First-principles data

PBEsol, harmonic gives TaTe$_4$Tl$_3$ (I-43m) a ratio of the lowest phonon gap's upper edge to its lower (1 if there is no gap) by PBEsol of 2.12, a zero-point energy by PBEsol of 13.8 meV per atom and a vibrational entropy at 298 K by PBEsol of 473.6 J/(mol K).

PBEsol, harmonic predicts that BeSnTh (I4$_1$md) (element: Sn) has a ratio of the lowest phonon gap's upper edge to its lower (1 if there is no gap) by PBEsol of 1.1, a zero-point energy by PBEsol of 38.9 meV per atom, a vibrational entropy at 298 K by PBEsol of 96.6 J/(mol K), a harmonic heat capacity at 298 K by PBEsol of 66.9 J/(mol K), a mean frequency of Sn's vibrations by PBEsol of 139 cm⁻¹ and a root-mean-square displacement of Sn along one axis at 298 K by PBEsol of 0.070 Å.

PBEsol, harmonic predicts that barium yttrium oxide (BaY$_2$O$_4$) (Fd-3m) has a ratio of the lowest phonon gap's upper edge to its lower (1 if there is no gap) by PBEsol of 1.06, a zero-point energy by PBEsol of 51.5 meV per atom and a vibrational entropy at 298 K by PBEsol of 167.3 J/(mol K).

PBEsol, harmonic predicts that La2UO6 (P-3m1) has a ratio of the lowest phonon gap's upper edge to its lower (1 if there is no gap) by PBEsol of 1.14, a zero-point energy by PBEsol of 56.7 meV per atom, a vibrational entropy at 298 K by PBEsol of 198.9 J/(mol K) and a harmonic heat capacity at 298 K by PBEsol of 183.6 J/(mol K).

PBEsol, harmonic predicts that Au$_5$Ca (P6/mmm) (element: Ca) has a ratio of the lowest phonon gap's upper edge to its lower (1 if there is no gap) by PBEsol of 1, a zero-point energy by PBEsol of 17.6 meV per atom, a vibrational entropy at 298 K by PBEsol of 290.4 J/(mol K), a harmonic heat capacity at 298 K by PBEsol of 146.4 J/(mol K), a mean frequency of Ca's vibrations by PBEsol of 105 cm⁻¹ and a root-mean-square displacement of Ca along one axis at 298 K by PBEsol of 0.180 Å.

PBEsol, harmonic predicts that beryllium sulfide (BeS) (P6$_3$mc) has a ratio of the lowest phonon gap's upper edge to its lower (1 if there is no gap) by PBEsol of 1.41, a zero-point energy by PBEsol of 75.5 meV per atom and a vibrational entropy at 298 K by PBEsol of 30.2 J/(mol K). In experiments on BeS (F-43m), the standard entropy is 34 J/(mol K) (298 K).

PBEsol, harmonic gives AlB$_2$BiO$_6$ (R-3) a ratio of the lowest phonon gap's upper edge to its lower (1 if there is no gap) by PBEsol of 1.09, a zero-point energy by PBEsol of 97.5 meV per atom, a vibrational entropy at 298 K by PBEsol of 155 J/(mol K) and a harmonic heat capacity at 298 K by PBEsol of 157 J/(mol K).

PBEsol, harmonic predicts that TiIr2Zn (Fm-3m) (element: Zn) has a ratio of the lowest phonon gap's upper edge to its lower (1 if there is no gap) by PBEsol of 1.13, a zero-point energy by PBEsol of 33.5 meV per atom, a vibrational entropy at 298 K by PBEsol of 126.0 J/(mol K), a mean frequency of Zn's vibrations by PBEsol of 196 cm⁻¹, a mean force constant of Zn by PBEsol of 157 N/m and a root-mean-square displacement of Zn along one axis at 0 K by PBEsol of 0.0382 Å.

PBEsol, harmonic predicts that H$_2$SnTa$_3$ (P4$_2$/mmc) (element: H) has a ratio of the lowest phonon gap's upper edge to its lower (1 if there is no gap) by PBEsol of 4.59, a zero-point energy by PBEsol of 97.7 meV per atom, a vibrational entropy at 298 K by PBEsol of 155.4 J/(mol K), a mean frequency of H's vibrations by PBEsol of 1311 cm⁻¹, a mean force constant of H by PBEsol of 105 N/m and a root-mean-square displacement of H along one axis at 0 K by PBEsol of 0.1162 Å.

PBEsol, harmonic gives Ca(ClO4)2 (I-4) a ratio of the lowest phonon gap's upper edge to its lower (1 if there is no gap) by PBEsol of 1.84, a zero-point energy by PBEsol of 89.5 meV per atom and a vibrational entropy at 298 K by PBEsol of 219 J/(mol K). Experiment gives Ca(ClO4)2 (Pbca) a standard entropy of 233 J/(mol K) (298.15 K).

PBEsol, harmonic gives Br$_6$Cs$_2$NePd (Fm-3m) (element: Cs) a ratio of the lowest phonon gap's upper edge to its lower (1 if there is no gap) by PBEsol of 1.33, a zero-point energy by PBEsol of 18.3 meV per atom, a vibrational entropy at 298 K by PBEsol of 508 J/(mol K), a harmonic heat capacity at 298 K by PBEsol of 243 J/(mol K), a mean frequency of Cs's vibrations by PBEsol of 40 cm⁻¹ and a root-mean-square displacement of Cs along one axis at 298 K by PBEsol of 0.216 Å.

PBEsol, harmonic gives Ge$_2$LuPd$_2$ (I4/mmm) (element: Ge) a ratio of the lowest phonon gap's upper edge to its lower (1 if there is no gap) by PBEsol of 1.24, a zero-point energy by PBEsol of 25.5 meV per atom, a vibrational entropy at 298 K by PBEsol of 199.0 J/(mol K), a mean frequency of Ge's vibrations by PBEsol of 182 cm⁻¹, a mean force constant of Ge by PBEsol of 165 N/m and a root-mean-square displacement of Ge along one axis at 0 K by PBEsol of 0.042 Å.